Calculated properties

cubic BaTiO₃ by hybrid DFT (HSE06) -> unit-cell volume (5 atoms) 62.90 Å³, volume per atom 12.58 Å³
hexagonal U₂OsAl₃ in #194 by SevenNet-0 (machine-learned potential) -> unit-cell volume (12 atoms) 220.0 Å³, volume per atom 18.34 Å³